{"compound": "Bi2InGaO6", "space_group": "R3", "method": "MACE-MPA-0 (machine-learned potential)", "unit cell volume (hexagonal axes) [Å³]": 427.5, "number of atoms in the cell": 30}
{"compound": "orthorhombic Sc₂Nb₂BiAs", "space_group": "No. 63", "method": "SevenNet-l3i5 (machine-learned potential)", "unit cell volume (24 atoms) [Å³]": 503.1}